Calculated properties

NaZnAsO4 (I-4), -1% strain applied along the [100] axis / r2SCAN meta-GGA / c lattice constant 7.789 Å / ρ_calc 3.788 g/cc / ⟨dNN⟩ 1.823 Å / strain averaged over the two transverse directions 0.552 %